Calculated properties

AuPS2 (Pm), at T = 600 K / r2SCAN+rVV10 / median group speed of heat-carrying modes in the direction of poorest heat conduction: 1.1 km/s / median lifetime of phonons carrying heat along the worst-conducting direction: 37 ps
Si5C (Imm2), at 4.5 GPa / GFN1-xTB (tight binding) (remark: doubtful: so small a gap may close between the k-points) / theoretical energy band gap: 0.03 eV